DFT results

Compound	Space group	Case	Method	Remark	Result
akimotoite (MgSiO3)	R-3	-	DFT-r2SCAN	-	effective hole mass parallel to the ab plane 6.4 m₀; hole mass parallel to the c-axis 2.4 m₀
HfZrAsP	P-3m1	neutral antisite P on the As sublattice (P(As)), 32-atom cell, μi = μi(pure element)	DFT-HSE06	doubtful: it includes the strain energy of another functional's geometry	formation energy -0.20 eV
Ni₄GeSi₃	P2₁/m	-	DFT-r2SCAN	-	V/N 12.2 Å³/atom
yttrium silver germanide Y₂AgGe₂	P4/mbm	-	DFT-r2SCAN	-	real relative permittivity (n² − k²) at 633 nm 7.6; imaginary part of the dielectric function at 633 nm 13
jeppeite (K2Ti6O13)	C2/m	-	DFT-r2SCAN	-	average net Bader charge per K atom 0.87 e; average net Bader charge per Ti atom 2.33 e; average net Bader charge per O atom -1.21 e
potassium silver arsenide K₃Ag₃As₂	R-3m	-	DFT-PBEsol	-	formation energy -0.33 eV atom⁻¹
Hf-Rh-Co compound HfRh₂Co	P4/mmm	-	DFT-PBEsol	-	lowest ω_opt(Γ) (< 0 if imaginary) 135.2 cm⁻¹
cubic AgI(110) on a cubic CeO₂(110) substrate	-	-	r2SCAN+rVV10	-	work of separation 0.516 J/m^2; d_min (film–substrate) 2.24 Å; interface dipole Δ 2.03 eV
barium aluminum molybdenum oxide Ba₃Al₂MoO₈	P-3m1	-	r2SCAN+U	-	Curie–Weiss temperature -20 K
yttrium scandium indium nitride YScIn₂N₄	P4/mmm	under biaxial strain of +3.6% in the (001) plane	DFT (LDA)	-	V/N 13.2 Å³/atom
ZrTiAs₂Te₂	Imm2	-	DFT-HSE06	-	calculated band gap 0.00 eV
rubidium potassium rhodium fluoride RbKRhF₆	P3m1	-	DFT-r2SCAN	-	energy above the hull (EAH) 4 meV/atom; E_coh 3.82 eV atom⁻¹; volumetric mass density 4.11 g/cm^3
zirconium tin selenide ZrSnSe₄	Imm2	-	r2SCAN+rVV10	-	Zr-projected mean phonon frequency 167 cm⁻¹; Sn-projected mean phonon frequency 96 cm⁻¹; Se-projected mean phonon frequency 141 cm⁻¹
magnesium cadmium zinc telluride MgCdZn₂Te₄	I-42m	vacant Mg site (Va(Mg))	r2SCAN+rVV10 with HSE06 band edges	further charges may be stable	(+2/0) charge transition level above the VBM 0.07 eV; (+2/0) charge transition level below the CBM 2.16 eV; (−1/−2) charge transition level above the VBM 0.84 eV; (−1/−2) charge transition level below the CBM 1.40 eV
tantalum tungsten silicide TaW₂Si₆	C222	-	DFT-r2SCAN	metallic, and in good metals electrons carry most of the heat	electronic thermal conductivity from the Wiedemann–Franz law at 300 K 19 W m⁻¹ K⁻¹; bulk-to-shear modulus ratio 1.32; longitudinal sound velocity 6.80 km s⁻¹; shear-wave speed cs 4.18 km s⁻¹; average acoustic velocity 4.61 km s⁻¹; θD 574 K; κL,min 1.5 W m⁻¹ K⁻¹
tantalum niobium boride Ta₂NbB₄	Immm	-	DFT-r2SCAN	-	bulk elastic modulus 301 GPa